Ta2Nb3P5 (space group Immm) by r2SCAN meta-GGA → unit-cell volume 327.1 Å³, number of formula units Z 2
Pd7Al3 (space group C2/m) by PET-OMat-S (machine-learned potential) → cell volume (20 atoms) 295.9 Å³
LaTaO4 (space group C2/c) by HSEsol → unit cell volume (24 atoms) 321.6 Å³, volume per atom 13.40 Å³
Cs$_3$H$_2$F (space group Immm) by r2SCAN meta-GGA → unit cell volume 362.2 Å³, number of atoms in the cell 12, volume per atom 30.18 Å³